Simulation summary

ordered Hg0.2Cd0.8S (R3m, #160)
functional: HSE06 + SOC
intrinsic carrier concentration n_i at T = 900 K: 2.4e+15 per cm³

Mg2TiIr5B2 (P4/mbm, #127)
functional: r2SCAN + SOC
remark: The undoped crystal's own electrons and holes change the coefficient by 10 μV/K or more up to 10²¹ per cm³ at 300 K, up to 10²¹ at 600 K and up to 10²¹ at 900 K, and the second set's often at heavier doping and lower temperature too. Those values hang on the overlap, and on giving electrons and holes the same relaxation time. r2SCAN can close a real gap
intrinsic carrier concentration n_i at T = 300 K: 3.9e+21 per cm³
intrinsic carrier concentration n_i at T = 600 K: 3.9e+21 per cm³
intrinsic carrier concentration n_i at T = 900 K: 3.9e+21 per cm³

PbCl2-type ThS2 (Pnma)
functional: HSE06 + SOC
intrinsic carrier concentration n_i at T = 900 K: 1.2e+15 per cm³

CaCuScTe3 (P2_1/m, #11)
functional: r2SCAN + SOC
remark: The undoped crystal's own electrons and holes change the coefficient by 10 μV/K or more up to 10¹⁹ per cm³ at 600 K and up to 10²⁰ at 900 K, and the second set's often at heavier doping and lower temperature too. Those values, of which some even have their sign reversed, hang on the gap, and on giving electrons and holes the same relaxation time. r2SCAN usually makes a gap too narrow. HSE06 gives these bands a gap of 0.70 eV
intrinsic carrier concentration n_i at T = 300 K: 8.8e+16 per cm³
intrinsic carrier concentration n_i at T = 600 K: 3.6e+18 per cm³
intrinsic carrier concentration n_i at T = 900 K: 1.6e+19 per cm³

CaZrN2 (R-3m, #166)
functional: r2SCAN + SOC
remark: The undoped crystal's own electrons and holes change the coefficient by 10 μV/K or more up to 10¹⁸ per cm³ at 900 K, and the second set's often at heavier doping and lower temperature too. Those values hang on the gap, and on giving electrons and holes the same relaxation time. r2SCAN usually makes a gap too narrow. HSE06 gives these bands a gap of 1.38 eV
intrinsic carrier concentration n_i at T = 600 K: 2.1e+16 per cm³
intrinsic carrier concentration n_i at T = 900 K: 5.9e+17 per cm³

Ba2PbUO6 (Fm-3m, #225)
functional: r2SCAN + SOC
remark: The undoped crystal's own electrons and holes change the coefficient by 10 μV/K or more up to 10¹⁸ per cm³ at 900 K, and the second set's often at heavier doping and lower temperature too. Those values hang on the gap, and on giving electrons and holes the same relaxation time. r2SCAN usually makes a gap too narrow. HSE06 gives these bands a gap of 2.46 eV
intrinsic carrier concentration n_i at T = 600 K: 7.1e+16 per cm³
intrinsic carrier concentration n_i at T = 900 K: 3.4e+18 per cm³

InSnTe (R-3m, #166)
functional: r2SCAN + SOC
remark: The undoped crystal's own electrons and holes change the coefficient by 10 μV/K or more up to 10¹⁸ per cm³ at 300 K, up to 10¹⁹ at 600 K and up to 10¹⁹ at 900 K, and the second set's often at heavier doping and lower temperature too. Those values, of which some even have their sign reversed, hang on the gap, and on giving electrons and holes the same relaxation time. r2SCAN usually makes a gap too narrow. HSE06 gives these bands a gap of 0.20 eV
intrinsic carrier concentration n_i at T = 300 K: 2.9e+17 per cm³
intrinsic carrier concentration n_i at T = 600 K: 2e+18 per cm³
intrinsic carrier concentration n_i at T = 900 K: 7.4e+18 per cm³

PbSb2Te4 (R-3m)
functional: HSE06 + SOC
intrinsic carrier concentration n_i at T = 300 K: 6.9e+16 per cm³
intrinsic carrier concentration n_i at T = 600 K: 1.4e+18 per cm³
intrinsic carrier concentration n_i at T = 900 K: 7e+18 per cm³

Sr2AlSiP (P2_1/m, #11)
functional: r2SCAN + SOC
remark: The undoped crystal's own electrons and holes change the coefficient by 10 μV/K or more up to 10¹⁸ per cm³ at 600 K and up to 10¹⁹ at 900 K, and the second set's often at heavier doping and lower temperature too. Those values hang on the gap, and on giving electrons and holes the same relaxation time. r2SCAN usually makes a gap too narrow. HSE06 gives these bands a gap of 0.73 eV
intrinsic carrier concentration n_i at T = 300 K: 4.5e+15 per cm³
intrinsic carrier concentration n_i at T = 600 K: 1e+18 per cm³
intrinsic carrier concentration n_i at T = 900 K: 8.6e+18 per cm³

indium(II) sulfide (P6_3/mmc, #194)
functional: r2SCAN + SOC
intrinsic carrier concentration n_i at T = 900 K: 1e+16 per cm³

ScInTe3 (Cmc21)
functional: HSE06 + SOC
intrinsic carrier concentration n_i at T = 600 K: 1.3e+16 per cm³
intrinsic carrier concentration n_i at T = 900 K: 4e+17 per cm³

epsilon-hafnium(II) hydride (I4/mmm, #139)
functional: r2SCAN + SOC
remark: The undoped crystal's own electrons and holes change the coefficient by 10 μV/K or more up to 10²¹ per cm³ at 300 K, up to 10²¹ at 600 K and up to 10²¹ at 900 K, and the second set's often at heavier doping and lower temperature too. Those values, of which some even have their sign reversed, hang on the overlap, and on giving electrons and holes the same relaxation time. r2SCAN can close a real gap. HSE06 gives these bands no gap
intrinsic carrier concentration n_i at T = 300 K: 1.3e+21 per cm³
intrinsic carrier concentration n_i at T = 600 K: 1.4e+21 per cm³
intrinsic carrier concentration n_i at T = 900 K: 1.6e+21 per cm³